The (100) surface of PdNi4 in C2/m (3.6 Å film) was studied in PBEsol+DMFT, where its electronic specific heat coefficient equals 218.75 mJ/(mol K²). Ca2CoGa2 in C2/m was studied in r2SCAN meta-GGA, where its convex hull distance ΔE$_{hull}$ equals 99 meV atom⁻¹, its cohesion energy equals 3.24 eV/atom, its total DOS at the Fermi energy equals 0.49 per eV per atom, its Sommerfeld parameter γ from the bare DOS at E$_{F}$ equals 5.80 mJ/(mol K²) and its density equals 4.25 g/cm^3. PtNi in Pmmn, orthorhombic (uniaxial strain ε = +2% along [001]) was studied in PBEsol+DMFT, where its electronic specific heat coefficient equals 17.236 mJ/(mol K²). In the lab, unstrained Pt0.5Ni0.5 (alloy, disordered fcc, Fm-3m) shows a Sommerfeld coefficient of 12.81 mJ/(mol K²) (polycrystal, disordered, low-temperature specific heat). FeRh$_{4}$Ir$_{4}$ in I4/mmm, tetragonal was studied in r2SCAN meta-GGA, where its convex hull distance ΔE$_{hull}$ equals 23 meV atom⁻¹, its cohesion energy equals 6.15 eV/atom, its total DOS at the Fermi energy equals 1.08 per eV per atom, its Sommerfeld parameter γ from the bare DOS at E$_{F}$ equals 22.77 mJ/(mol K²), its density equals 16.56 g/cm^3 and its formation energy E$_{f}$ calculated with spin–orbit coupling (SOC) equals -0.063 eV/atom. Sr3Ga2GeSi in Imm2 was studied in r2SCAN meta-GGA, where its convex hull distance ΔE$_{hull}$ equals 0.0 meV atom⁻¹, its cohesion energy equals 3.44 eV/atom, its total DOS at the Fermi energy equals 0.27 per eV per atom, its Sommerfeld parameter γ from the bare DOS at E$_{F}$ equals 4.41 mJ/(mol K²) and its density equals 4.39 g/cm^3. Within r²SCAN+U, Na2VOF4 in C2/c is found to have a C$_{v}$(50 K) of 31.2 J/(mol K), a C$_{v}$(100 K) of 84.0 J/(mol K), a C$_{v}$(200 K) of 141.6 J/(mol K), a C$_{v}$(298 K) of 165.6 J/(mol K), a C$_{v}$(600 K) of 188.8 J/(mol K) and a C$_{v}$(1000 K) of 195.2 J/(mol K). CrRuTe$_{3}$ in Pm, monoclinic was studied in PET-OMat, harmonic, on a structure that the potential relaxed and DFT didn't, where its upper edge divided by lower edge of the lowest-frequency gap in the phonon spectrum computed with a machine-learning force field (1 without a gap) equals 1, its zero-point energy from a machine-learned potential equals 26.2 meV atom⁻¹ and its S$_{vib}$ (298 K, MLIP) equals 187.0 J/(mol K). Cs$_{2}$V$_{4}$O$_{9}$ in P4$_{2}$/m, tetragonal was studied in r²SCAN+U, where its C$_{v}$(50 K) equals 75 J/(mol K), its C$_{v}$(100 K) equals 141 J/(mol K), its C$_{v}$(200 K) equals 231 J/(mol K), its C$_{v}$(298 K) equals 282 J/(mol K), its C$_{v}$(600 K) equals 342 J/(mol K) and its C$_{v}$(1000 K) equals 362 J/(mol K).